Simulation summary

## rutile VO₂
GGA-PBEsol results
unit cell volume: 57.85 Å³
number of atoms in the cell: 6
volume per atom: 9.641 Å³

## Al1 Ga1 In1 O6 Y1 in R3, rhombohedral
r²SCAN results
unit cell volume (hexagonal axes, Z = 3): 319.8 Å³

## Ba3PbS4 in Pm-3m
HSE results
unit cell volume (8 atoms): 249.9 Å³
volume per atom: 31.24 Å³

## I1 Li6 O5 P1 in F4̄3m, cubic
SevenNet-0+D3(BJ) (machine-learned potential) results
unit cell volume (52 atoms): 592.5 Å³

## Ca1 Cl2 in P3̄m1, trigonal
vdW-DF3-opt2 results
unit cell volume (Z = 1): 81.57 Å³

## N11 Si6 Sm3 in P4bm, tetragonal
r²SCAN results
unit cell volume (Z = 2): 486.0 Å³

## Sc3Pd7Au2 in Cmmm
r2SCAN+rVV10 results
unit cell volume (Z = 2): 379.7 Å³

## Bi2 Pb1 S4 in R3̄m, rhombohedral
rVV10 results
unit cell volume (hexagonal axes, 21 atoms): 566.1 Å³
volume per atom: 26.96 Å³